MnHfSb2O8 (#65)
functional: r2SCAN+U
stiffness coefficient c44: 68.6 GPa
stiffness coefficient c55: 119 GPa
stiffness coefficient c66: 38.9 GPa

Pd4Zn2GaSn (#123)
functional: DFT (r2SCAN)
stiffness coefficient c11: 215 GPa
stiffness coefficient c12: 99.6 GPa
stiffness coefficient c13: 145 GPa
stiffness coefficient c33: 165 GPa
stiffness coefficient c44: 65.1 GPa
stiffness coefficient c66: 16.9 GPa

LaSi3N5 (P212121)
functional: DFT (r2SCAN)
stiffness coefficient c44: 103 GPa
stiffness coefficient c55: 99.0 GPa
stiffness coefficient c66: 127 GPa

ZrGeTe (#129)
functional: DFT (r2SCAN)
stiffness coefficient c11: 169 GPa
stiffness coefficient c12: 39.0 GPa
stiffness coefficient c13: 18.8 GPa
stiffness coefficient c33: 21.5 GPa
stiffness coefficient c44: 23.7 GPa
stiffness coefficient c66: 75.3 GPa

Sr2Ir(OH)8 (#14)
functional: DFT (r2SCAN)
stiffness coefficient c11: 100 GPa
stiffness coefficient c12: 39.7 GPa
stiffness coefficient c13: 39.1 GPa
stiffness coefficient c22: 99.2 GPa
stiffness coefficient c23: 43.7 GPa
stiffness coefficient c33: 99.9 GPa

ScAu6Zn6 (#71)
functional: DFT (r2SCAN)
stiffness coefficient c11: 136 GPa
stiffness coefficient c12: 93.6 GPa
stiffness coefficient c13: 79.6 GPa
stiffness coefficient c22: 215 GPa
stiffness coefficient c23: 95.8 GPa
stiffness coefficient c33: 147 GPa

NiPdBi2 (#164)
functional: DFT (r2SCAN)
stiffness coefficient c11: 134 GPa
stiffness coefficient c12: 79.2 GPa
stiffness coefficient c13: 86.2 GPa
stiffness coefficient c33: 131 GPa
stiffness coefficient c44: 45.4 GPa
stiffness coefficient c14: 8.8 GPa

Co2AlGe2 (P-3m1)
functional: DFT (r2SCAN)
stiffness coefficient c11: 237 GPa
stiffness coefficient c12: 80.4 GPa
stiffness coefficient c13: 102 GPa
stiffness coefficient c33: 368 GPa
stiffness coefficient c44: 60.2 GPa
stiffness coefficient c14: 8.6 GPa

ZrTiRh2 (Cmcm)
functional: DFT (r2SCAN)
stiffness coefficient c44: 101 GPa
stiffness coefficient c55: 75.3 GPa
stiffness coefficient c66: 44.2 GPa

KLaGeSe4 (#4)
functional: r2SCAN+rVV10 and r2SCAN
stiffness coefficient c11: 56.0 GPa
stiffness coefficient c12: 14.0 GPa
stiffness coefficient c13: 12.7 GPa
stiffness coefficient c22: 50.1 GPa
stiffness coefficient c23: 10.1 GPa
stiffness coefficient c33: 35.1 GPa

Mn2TaSe6 (#12)
functional: r2SCAN+rVV10
stiffness coefficient c11: 44.2 GPa
stiffness coefficient c12: 12.1 GPa
stiffness coefficient c13: 29.6 GPa
stiffness coefficient c22: 112 GPa
stiffness coefficient c23: 24.2 GPa
stiffness coefficient c33: 77.8 GPa

Y2CuSi2 (#12)
functional: DFT (r2SCAN)
stiffness coefficient c46: 4.0 GPa

Mg2InSbN4 (#31)
functional: DFT (r2SCAN)
stiffness coefficient c44: 59.8 GPa
stiffness coefficient c55: 59.3 GPa
stiffness coefficient c66: 61.1 GPa

Sc5SnTe5 (#12)
functional: r2SCAN+rVV10
stiffness coefficient c46: -0.3 GPa

Ta2Zn3Al3 (Pmmm)
functional: DFT (r2SCAN)
stiffness coefficient c44: 95.3 GPa
stiffness coefficient c55: 87.6 GPa
stiffness coefficient c66: 107 GPa

Ag2InSnS4 (#31)
functional: r2SCAN+rVV10
stiffness coefficient c44: 8.8 GPa
stiffness coefficient c55: 11.3 GPa
stiffness coefficient c66: 10.5 GPa

Sr3Sb4 (#43)
functional: r2SCAN+rVV10
stiffness coefficient c44: 17.9 GPa
stiffness coefficient c55: 14.6 GPa
stiffness coefficient c66: 23.5 GPa

C9H15BN8 (P-1)
functional: r2SCAN+rVV10
stiffness coefficient c44: 6.4 GPa
stiffness coefficient c55: 2.2 GPa
stiffness coefficient c66: 7.6 GPa
stiffness coefficient c14: 0.3 GPa
stiffness coefficient c15: -0.4 GPa
stiffness coefficient c16: 4.4 GPa

Li2GeF6 (#150)
functional: DFT (r2SCAN)
stiffness coefficient c11: 100 GPa
stiffness coefficient c12: 35.6 GPa
stiffness coefficient c13: 27.4 GPa
stiffness coefficient c33: 75.3 GPa
stiffness coefficient c44: 24.6 GPa
stiffness coefficient c14: 1.2 GPa

ZrNi9Al2 (#123)
functional: DFT (r2SCAN)
stiffness coefficient c11: 286 GPa
stiffness coefficient c12: 143 GPa
stiffness coefficient c13: 162 GPa
stiffness coefficient c33: 262 GPa
stiffness coefficient c44: 131 GPa
stiffness coefficient c66: 119 GPa

Ti (R-3m)
functional: DFT (r2SCAN)
stiffness coefficient c11: 189 GPa
stiffness coefficient c12: 92.6 GPa
stiffness coefficient c13: 70.7 GPa
stiffness coefficient c33: 200 GPa
stiffness coefficient c44: 44.9 GPa
stiffness coefficient c14: 7.8 GPa

Sr2Ir3AuGa4 (#115)
functional: DFT (r2SCAN)
stiffness coefficient c11: 149 GPa
stiffness coefficient c12: 67.7 GPa
stiffness coefficient c13: 109 GPa
stiffness coefficient c33: 162 GPa
stiffness coefficient c44: 42.3 GPa
stiffness coefficient c66: 11.3 GPa

Sr(N3)F (#11)
functional: DFT (r2SCAN)
stiffness coefficient c44: 29.0 GPa
stiffness coefficient c55: 25.5 GPa
stiffness coefficient c66: 32.3 GPa
stiffness coefficient c15: -20.0 GPa
stiffness coefficient c25: 4.0 GPa
stiffness coefficient c35: -13.5 GPa

Ti2TaSi6 (#21)
functional: DFT (r2SCAN)
stiffness coefficient c11: 359 GPa
stiffness coefficient c12: 56.6 GPa
stiffness coefficient c13: 59.7 GPa
stiffness coefficient c22: 368 GPa
stiffness coefficient c23: 49.4 GPa
stiffness coefficient c33: 449 GPa

Y3PtAgAuIn3 (#174)
functional: DFT (r2SCAN)
stiffness coefficient c11: 152 GPa
stiffness coefficient c12: 55.4 GPa
stiffness coefficient c13: 77.6 GPa
stiffness coefficient c33: 107 GPa
stiffness coefficient c44: 60.8 GPa

La2NiPt3In2 (#156)
functional: DFT (r2SCAN)
stiffness coefficient c11: 152 GPa
stiffness coefficient c12: 85.9 GPa
stiffness coefficient c13: 49.7 GPa
stiffness coefficient c33: 88.0 GPa
stiffness coefficient c44: 30.7 GPa
stiffness coefficient c14: 4.5 GPa

BaPd5Ge2 (Immm)
functional: DFT (r2SCAN)
stiffness coefficient c44: 24.0 GPa
stiffness coefficient c55: 51.8 GPa
stiffness coefficient c66: 39.3 GPa

(VO)2(SeO3)2·5H2O (C2/c)
functional: r2SCAN+U+rVV10
stiffness coefficient c44: 18.2 GPa
stiffness coefficient c55: 13.9 GPa
stiffness coefficient c66: 14.6 GPa
stiffness coefficient c15: 5.4 GPa
stiffness coefficient c25: 0.3 GPa
stiffness coefficient c35: -0.3 GPa

aluminate sodalite Ca4Al6O12S
functional: DFT (r2SCAN)
stiffness coefficient c11: 126 GPa
stiffness coefficient c12: 80.3 GPa
stiffness coefficient c44: 38.7 GPa

YMnInS3 (Cmcm)
functional: DFT (r2SCAN)
remark: elastically unstable
stiffness coefficient c11: 75.0 GPa
stiffness coefficient c12: 15.9 GPa
stiffness coefficient c13: 17.1 GPa
stiffness coefficient c22: 32.1 GPa
stiffness coefficient c23: 13.1 GPa
stiffness coefficient c33: 88.9 GPa

YMgPd4Zn2 (R-3m)
functional: DFT (r2SCAN)
remark: elastically unstable
stiffness coefficient c11: 171 GPa
stiffness coefficient c12: 110 GPa
stiffness coefficient c13: 90.2 GPa
stiffness coefficient c33: 89.7 GPa
stiffness coefficient c44: 21.5 GPa
stiffness coefficient c14: -28.6 GPa

SrNiIO6 (#5)
functional: DFT (r2SCAN)
stiffness coefficient c11: 211 GPa
stiffness coefficient c12: 89.5 GPa
stiffness coefficient c13: 58.1 GPa
stiffness coefficient c22: 223 GPa
stiffness coefficient c23: 57.5 GPa
stiffness coefficient c33: 126 GPa